r²SCAN+U predicts that Y3CoO6 in Cmc21 has a conventional cell volume of 530.4 Å³ and a number of atoms in the cell of 40.
DFT (r2SCAN) predicts that SrY₂SnTe₂ in P3̄m1 has a unit cell volume of 195.1 Å³, a number of formula units Z of 1 and a volume per atom of 32.52 Å³.
hybrid DFT (HSE06) predicts that Ca₂Ir₂GaSi in P4mm has a volume of the unit cell (Z = 1) of 122.7 Å³ and a volume per atom of 20.45 Å³.
DFT (r2SCAN) predicts that ordered Ta₀.₂₅Nb₀.₇₅C in Cmmm has a volume of the unit cell (16 atoms) of 179.5 Å³.
DFT-PBEsol gives ZrNbN₂ in P3̄m1 a cell volume V (12 atoms) of 133.5 Å³.
DFT-PBE gives In₂S₃ in R3̄ a conventional cell volume (hexagonal axes) of 716.8 Å³, a number of formula units Z of 6 and a volume per atom of 23.89 Å³.
WC predicts that TiGe2O6 in P-31m has a conventional cell volume of 87.98 Å³ and a number of atoms in the cell of 9.
r²SCAN+rVV10 gives VTiMo₂Te₈ in Pmm2 a conventional cell volume (Z = 1) of 311.7 Å³.
DFT (r2SCAN) gives K₂AgVS₄ in Fddd a unit cell volume (Z = 8) of 1684 Å³.
DFT (LDA) gives AlBSb₂ in R3m a cell volume V (hexagonal axes) of 273.1 Å³, a number of formula units Z of 3 and a volume per atom of 22.76 Å³.
PET-OMat-S (machine-learned potential) gives Ni₅GeSi in P4/mmm a cell volume V of 82.55 Å³ and a number of formula units Z of 1.
MACE-MPA-0 (machine-learned potential) gives SrS₆ in C2/c a unit cell volume (Z = 4) of 775.2 Å³ and a volume per atom of 27.69 Å³.
DFT (r2SCAN) predicts that monoclinic GaAlO₃ has a unit cell volume (Z = 4) of 200.2 Å³.
DFT (LDA) predicts that VCoSi in F4̄3m has a unit cell volume of 150.9 Å³ and a number of atoms in the cell of 12.
r²SCAN0 predicts that KH₃Se₂O₆ in Pbcn has a unit-cell volume (48 atoms) of 631.7 Å³.
EAM (force field) predicts that W₃Re in Immm has a unit cell volume (8 atoms) of 121.1 Å³.
DFT-PBEsol predicts that Cd2Zn3S3Se2 in R3m has a unit cell volume (hexagonal axes, 30 atoms) of 679.5 Å³.
r²SCAN+D3(BJ)-ATM predicts that CaMg₂H₆ in P4/mmm has a cell volume V (9 atoms) of 104.1 Å³ and a volume per atom of 11.57 Å³.
SG4 predicts that Zr2ZnAgIn2 in P-6m2 has a volume of the unit cell of 117.2 Å³, a number of atoms in the cell of 6 and a volume per atom of 19.54 Å³.
hybrid DFT (HSE06) gives GaTaO₄ in C2/m a volume of the unit cell of 298.1 Å³, a number of atoms in the cell of 24 and a volume per atom of 12.42 Å³.
DFT (r2SCAN) gives ZnBeS₂ in Pna2₁ a unit-cell volume of 269.1 Å³ and a number of atoms in the cell of 16.
DFT (r2SCAN) predicts that Hf8FeCo2 in C2/m has a cell volume of 413.2 Å³ and a number of formula units Z of 2.
r²SCAN+rVV10 predicts that NbO₂Br in Ama2 has a unit-cell volume (16 atoms) of 277.1 Å³.
DFT-PBEsol predicts that BaPb₂V₆O₁₈ in C2 has a unit cell volume of 806.1 Å³ and a number of atoms in the cell of 54.